First-principles data

formula	space group	functional	result
Pb4CdTe5	I4/m	DFT-LDA	unit cell volume (20 atoms) 619.5 Å³
MgGa2SnN4	Pmm2, No. 25	r2SCAN meta-GGA	unit cell volume 101.5 Å³; number of atoms in the cell 8; volume per atom 12.68 Å³
YTeF	P63/mmc	r2SCAN meta-GGA	unit cell volume (12 atoms) 294.6 Å³
Ta	Im-3m	PET-OMAD-S (machine-learned potential)	unit cell volume 35.33 Å³; number of atoms in the cell 2